Computed values

Crystal; Symmetry; Case; Method; Initial-state component of the XPS chemical shift [eV]
monoclinic La2SiO5; -; La 3d level, reference: fcc lanthanum, in space group 225; DFT (r2SCAN); -3.55
BiMnVO5; P-1, No. 2; V 2p level, reference: vanadium, in space group 229; DFT (r2SCAN); 1.88